optB86b-vdW gives S₂Sb₂Te (space group R3m, rhombohedral) a barrier height for layer gliding of 3.37 meV/Å².
r²SCAN+rVV10 predicts that AgCrP₂Se₆ (space group C2, monoclinic) has a barrier height for layer gliding of 1.42 meV/Å² and a barrier height for layer gliding (at the higher-barrier gap where there are two) of 1.42 meV/Å².